Computed values

According to LDA, rock-salt PbSe [Fm-3m] has a calculated VBM–CBM gap of 0.22 eV. When PbSe (Fm-3m) is measured, the band gap is 0.27 eV (halite).
According to PBEsol, rhombohedral ordered Mg0.5Zn0.5O [R-3m] (-1.5% uniaxial strain along [11-20]) has a calculated VBM–CBM gap of 2.17 eV. As measured, Mg0.5Zn0.5O (alloy) has a band gap of 4.5 eV (film).
According to r2SCAN, KNb2O5 [Cmmm] has a minimum ħω_p over polarizations of 3.25 eV and a solar absorptance of a flat surface of 58 %.
At the r2SCAN level, orthorhombic Ni1 Rh1 Si2 [Pmn21] shows a theoretical density of 6.97 g cm⁻³, a formation energy ΔEcp relative to the most competing phases of 3 meV per atom, a cohesive energy of 5.52 eV atom⁻¹ and an electronic density of states at the Fermi level N(EF) of 0.27 per eV per atom.
According to r2SCAN, tetragonal Ac1 Bi1 Se1 [I4/mmm] has an E_f of -1.68 eV atom⁻¹.
According to r2SCAN, NbRuPtCu [P4mm] has an E_f of -0.35 eV atom⁻¹.
According to HSE06, zinc-blende boron phosphide [F-43m] (+0.5% uniaxial strain along [111]) has a calculated VBM–CBM gap of 2.03 eV. In the lab, unstrained BP (F-43m) shows a band gap of 2.0 eV (298 K).
According to PBEsol, monoclinic ordered Mg0.5Zn0.5Se [Cm] has a mean nearest-neighbour (NN) distance of zinc for a coordination number of 4 of 2.463 angstrom and a mean nearest-neighbour (NN) distance of magnesium for a coordination number of 4 of 2.553 angstrom.
At the r2SCAN level, Sc2B3H [Cmcm] shows a total magnetic moment per atom of 0.00 Bohr magnetons per atom.
According to PBEsol, Lu2RuTl [P4/mmm] has an ω_log of 9.4 meV and a λep⟨(ħω)²⟩ of 36 meV².
At the PBEsol level, a (101)-oriented surface of ThCr2Si2-type BaZn2As2 (7.8 Å film) shows a calculated direct gap Eg,dir of 0.673 eV.
According to PBE, KPdBi2 [P4/nmm] has a theoretical density of 7.06 g cm⁻³, a formation energy ΔEcp relative to the most competing phases of 105 meV per atom, a cohesive energy of 2.65 eV atom⁻¹ and an electronic density of states at the Fermi level N(EF) of 0.54 per eV per atom.